At the DFT-r2SCAN level, a dilute Cu solute in WMoC (Pca21) shows an E_sol(Cu) of 1.29 eV, a ΔH_sol(Cu) at saturation of 1.29 eV, a misfit volume of Cu of -1.7 Å^3 and a heat of solution at saturation minus that from the element of 0.00 eV.